Computed values

Crystal & Symmetry & Method & net magnetization [μB/atom] \\
\hline
Ti10NbW2MoN14 & P1, no. 1 & DFT (r2SCAN) & 0.00 \\